Calculated properties

With r²SCAN, we obtain for Y2Ti3Si4 (P21/c) a magnetic moment per formula unit of 1.28 μB.